Simulation summary

We ran SevenNet-l3i5 (machine-learned potential) on Ti2LaS4I (P4/mmm, No. 123) and found that its unit cell volume (8 atoms) is 221.0 Å³.

We ran DFT-PBEsol on Pb2Nb2O15Se4 (C2/c, No. 15) and found that its unit cell volume is 1431 Å³ and its number of atoms in the cell is 92.

We ran DFT-PBE on ZnCdO2 (R3m, No. 160) and found that its unit cell volume (hexagonal axes) is 174.4 Å³ and its number of formula units Z is 3.

When PdFeSc2 (P4/mmm, No. 123) is calculated with optB88-vdW, the unit cell volume is 65.14 Å³, the number of atoms in the cell is 4 and the volume per atom is 16.28 Å³.

We ran PET-OMAD-S (machine-learned potential) on TaNb3Ga2 (Amm2) and found that its unit cell volume is 202.0 Å³ and its number of atoms in the cell is 12.

We ran PET-OMat-S (machine-learned potential) on Ga8N5P3 (P3m1, No. 156) and found that its unit cell volume (Z = 1) is 237.3 Å³.

We ran MS2 on gupeiite (triiron silicide) (remark: doubtful: the cells may be in different spin or electronic states, so their differences needn't come from the stated change) and found that its unit cell volume is 168.5 Å³ and its number of atoms in the cell is 16.

We ran DFT-r2SCAN on SrSnF6 (R-3) and found that its unit cell volume (hexagonal axes) is 316.1 Å³ and its number of formula units Z is 3.